DFT results

| Formula | Symmetry | Case | Theory | Remark | Result |
|---|---|---|---|---|---|
| Ru6Zr5Mg (11-20) surface | P-3m1, no. 164 | - | r2SCAN | - | work function φ 4.18 eV |
| AlPSe | C2/m | - | r2SCAN+rVV10 | - | vibrational free energy F_vib at T = 50 K 44 meV atom⁻¹; vibrational free energy F_vib at T = 100 K 40 meV atom⁻¹; vibrational free energy F_vib at T = 200 K 24 meV atom⁻¹; vibrational free energy F_vib at T = 298 K -1 meV atom⁻¹; vibrational free energy F_vib at T = 600 K -118 meV atom⁻¹; vibrational free energy F_vib at T = 1000 K -331 meV atom⁻¹ |
| alpha-PbO2-type magnesium hydride | - | - | r2SCAN + spin-orbit coupling | - | valence-band spin splitting Δv 0.00 meV; spin-splitting parameter α of the valence band 0.00 eV Å; conduction-band spin splitting 0.00 meV; SOC-induced spin-splitting parameter α (conduction band) 0.00 eV Å |
| Nb2ZrC | Cmmm, no. 65 | - | r2SCAN | - | mass per unit volume 7.33 g/cc; energy relative to the most stable decomposition products 82 meV atom⁻¹; energy of cohesion 6.98 eV per atom; D(EF) 0.55 per eV per atom |
| K8MnGa7O20H4 | P1, no. 1 | - | HSE06 | - | theoretical smallest direct gap 1.67 eV; theoretical SOC-corrected band gap 1.65 eV |
| ordered Mg1.5Zn3.5Ag | R-3m, no. 166 | - | r2SCAN | - | reflectivity for light of wavelength 450 nm 76 %; reflectivity for light of wavelength 550 nm 75 %; reflectivity for light of wavelength 633 nm 74 %; reflectivity for light of wavelength 650 nm 74 % |
| CoNiY2O6 | P21/c, no. 14 | T = 600 K | r2SCAN+U | - | frequency ω at which the normalized cumulative κL of 100 nm grains reaches 50% 89 1/cm; frequency ω at which the normalized cumulative κL of 100 nm grains reaches 90% 282 1/cm |
| MoTmO4F | C2/m, no. 12 | O self-interstitial | r2SCAN with HSE06 band edges | further charges may be stable | ZPL for capture of a valence-band hole (initial charge state -2) 2.99 eV; classical barrier ΔEb for non-radiative hole capture in the -2 charge state 0.32 eV |
| manganese monogermanide | Pm-3m, no. 221 | lattice fixed to that of MnSi | PET-OMat-S (machine-learned potential) | - | polycrystalline longitudinal sound velocity 6.441 km/s; aggregate shear-wave velocity VS 3.020 km/s; Debye temperature derived from elastic moduli 454.5 K |
| Cs3Y(PO4)2 | P21 | N on O's site, site 2a at 0.48 0.8 0.21 | r2SCAN with HSE06 band edges | - | charge-state transition level (+/0) referenced to the VBM 1.42 eV; charge-state transition level (+/0) under the CBM 4.84 eV; charge-state transition level (0/-) referenced to the VBM 2.91 eV; charge-state transition level (0/-) under the CBM 3.34 eV |
| tantalum carbide (100)/1L-GaSe | - | - | r2SCAN+rVV10 with HSE06 band edges | this method failed a lab check: a barrier's change between two contacts, against spectra | Schottky barrier Φn 0.392 eV; Schottky barrier Φp 2.596 eV |
| ordered Ga0.6Al0.4As | I-4m2, no. 119 | Si replacing Ga (site 2 of 2), substitution level 1/9 | PBEsol | - | substitutional energy 1.45 eV |